| compound | symmetry | case | theory | result |
|---|---|---|---|---|
| Rb3KI4 | Cmmm | -3% biaxial strain in the (001) plane | SCAN+rVV10 | energy relative to the unstrained structure 6.715 meV/atom; average in-plane stress (σxx + σyy)/2 (tensile > 0) -0.784 GPa |
| SrSb₄O₆Br₂ | I4/mmm | -0.75% biaxial strain in the (001) plane | SevenNet-l3i5+D3(BJ) (machine-learned potential) | energy relative to the unstrained structure 0.963 meV/atom; average in-plane stress (σxx + σyy)/2 (tensile > 0) -1.180 GPa |
| ordered Mg₀.₂₅Cd₀.₇₅S | P3m1 | -1.5% uniaxial strain along [0001] | PBEsol+D3(BJ) | energy relative to the unstrained structure 0.873 meV/atom; uniaxial stress (tension positive) -0.767 GPa |
| Cu₃AgIn₅ | I4̄m2 | +1.5% shear strain between [001] and [100] | PET-OMat-S (machine-learned potential) | energy relative to the unstrained structure 0.237 meV/atom; σ_shear 0.249 GPa |
| Sr2Sc2O5 | P4/mmm | -3% uniaxial strain along [100] | SCAN+rVV10 | energy relative to the unstrained structure 1.399 meV/atom; uniaxial stress (tension positive) -0.971 GPa |
| ordered Ba₀.₈Ca₀.₂Te | I4/mmm | +1.6% biaxial strain in the (110) plane | PBEsol | energy relative to the unstrained structure 5.219 meV/atom; average in-plane stress (σxx + σyy)/2 (tensile > 0) 1.251 GPa |
| Na3Mn2BiO6 | C2 | +0.75% biaxial strain in the (001) plane | MACE-MPA-0 (machine-learned potential) | energy relative to the unstrained structure 1.047 meV/atom; average in-plane stress (σxx + σyy)/2 (tensile > 0) 1.706 GPa |
| ordered WSe₀.₅STe₀.₅ | Cm | -1% uniaxial strain along [001] | r2SCAN+rVV10 | energy relative to the unstrained structure 1.277 meV/atom; uniaxial stress (tension positive) -1.990 GPa |
| TaNbN | Cm | -1.5% biaxial strain in the (001) plane | PET-OMAD-S (machine-learned potential) | energy relative to the unstrained structure 6.809 meV/atom; average in-plane stress (σxx + σyy)/2 (tensile > 0) -5.646 GPa |
| CrB-type yttrium monosilicide | Cmcm | -1.5% uniaxial strain along [010] | CHGNet 0.3.0 (machine-learned potential) | energy relative to the unstrained structure 0.876 meV/atom; uniaxial stress (tension positive) -0.807 GPa |
| Hg₂MgZn₃S₆ | Cm | +6.75% shear strain between [001] and [010] | PBEsol | energy relative to the unstrained structure 6.566 meV/atom; σ_shear 1.439 GPa |
| ordered AgBSe₀.₅Te₁.₅ | C2 | +1.5% biaxial strain in the (001) plane | LDA | energy relative to the unstrained structure 2.805 meV/atom; average in-plane stress (σxx + σyy)/2 (tensile > 0) 1.332 GPa |
| AlB2N3 | Cm | -3% uniaxial strain along [100], other dimensions held | vdW-DF-cx | energy relative to the unstrained structure 6.115 meV/atom; uniaxial stress (tension positive) -7.723 GPa |
| ZrGeO4 | I41/a | -1.5% biaxial strain in the (001) plane | rigid-ion Morse (force field) | energy relative to the unstrained structure 9.320 meV/atom; average in-plane stress (σxx + σyy)/2 (tensile > 0) -9.692 GPa |
| PdIn₂Br₄Cl₂ | I4/mmm | -0.5% uniaxial strain along [001] | LDA | energy relative to the unstrained structure 0.129 meV/atom; uniaxial stress (tension positive) -0.055 GPa |
| Cu2HgSnS3Te | Cm | +1.8% shear strain between [001] and [010] | PET-OMat-S (machine-learned potential) | energy relative to the unstrained structure 0.572 meV/atom; σ_shear 0.427 GPa |
| Na₃H₂At | I4/mmm | +2% biaxial strain in the (001) plane, other dimensions held | rev-vdW-DF2 | energy relative to the unstrained structure 2.666 meV/atom; average in-plane stress (σxx + σyy)/2 (tensile > 0) 0.995 GPa |
| ordered Ge₀.₇₅Si₀.₂₅ | Pmma | +1.5% biaxial strain in the (010) plane | vdW-DF3-opt2 | energy relative to the unstrained structure 4.351 meV/atom; average in-plane stress (σxx + σyy)/2 (tensile > 0) 2.137 GPa |
| ordered Ge₀.₅Si₅.₅C | R3m | -2.4% uniaxial strain along [0001], other dimensions held | SevenNet-0 (machine-learned potential) | energy relative to the unstrained structure 5.841 meV/atom; uniaxial stress (tension positive) -4.660 GPa |
| ordered Si₀.₅Ge₀.₁₂₅Sn₀.₃₇₅ | Cm | -3% uniaxial strain along [100], other dimensions held | r2SCAN | energy relative to the unstrained structure 10.09 meV/atom; uniaxial stress (tension positive) -4.312 GPa |
| Pb3Sn3S4Se2 | P3m1 | +1% uniaxial strain along [0001] | PET-OMat-S (machine-learned potential) | energy relative to the unstrained structure 0.590 meV/atom; uniaxial stress (tension positive) 0.346 GPa |
| LuScAu₂O₆ | P2/m | +4.5% biaxial strain in the (100) plane, other dimensions held | PET-MAD-S 1.6 (machine-learned potential) | energy relative to the unstrained structure 60.18 meV/atom; average in-plane stress (σxx + σyy)/2 (tensile > 0) 14.58 GPa |
| epsilon-tantalum(III) nitride | P6̄2m | +1% uniaxial strain along [1-100] | r2SCAN | energy relative to the unstrained structure 1.539 meV/atom; uniaxial stress (tension positive) 4.507 GPa |
| ordered In₀.₂Al₀.₈P₀.₈Sb₀.₂ | R3m | +3% uniaxial strain along [11-20] | PET-OMat-S (machine-learned potential) | energy relative to the unstrained structure 5.758 meV/atom; uniaxial stress (tension positive) 2.615 GPa |
| PbCd₃Se₃Te | Pmm2 | +3% biaxial strain in the (010) plane | optPBE-vdW | energy relative to the unstrained structure 7.927 meV/atom; average in-plane stress (σxx + σyy)/2 (tensile > 0) 1.335 GPa |
| GeSi₂ | P3m1 | +1.2% uniaxial strain along [0001] | GFN1-xTB (tight binding) | energy relative to the unstrained structure 1.297 meV/atom; uniaxial stress (tension positive) 1.519 GPa |
| NaMg₂AlS₄ | I4̄2m | +1.2% biaxial strain in the (100) plane | r2SCAN+D3(BJ) | energy relative to the unstrained structure 1.298 meV/atom; average in-plane stress (σxx + σyy)/2 (tensile > 0) 0.769 GPa |
| Rb2NaInI4 | P2/m | -0.75% biaxial strain in the (100) plane | PBEsol | energy relative to the unstrained structure 0.224 meV/atom; average in-plane stress (σxx + σyy)/2 (tensile > 0) -0.114 GPa |
| ordered K₀.₅Na₀.₅BaBr₃ | R3 | +1.5% biaxial strain in the (0001) plane | PET-OMat-S (machine-learned potential) | energy relative to the unstrained structure 1.213 meV/atom; average in-plane stress (σxx + σyy)/2 (tensile > 0) 0.306 GPa |
| In₄P₂BiSb | Pmm2 | -1.5% uniaxial strain along [100], other dimensions held | MACE-MPA-0+D3(BJ) (machine-learned potential) | energy relative to the unstrained structure 1.569 meV/atom; uniaxial stress (tension positive) -1.093 GPa |
| zinc-blende GaAs | F-43m | +2.4% uniaxial strain along [111] | PET-OMat-S+D3(BJ) (machine-learned potential) | energy relative to the unstrained structure 5.006 meV/atom; uniaxial stress (tension positive) 2.893 GPa |
| Sc₄Ag₂MgAl | R3̄m | +0.75% uniaxial strain along [11-20] | PET-OMat-S (machine-learned potential) | energy relative to the unstrained structure 0.258 meV/atom; uniaxial stress (tension positive) 0.542 GPa |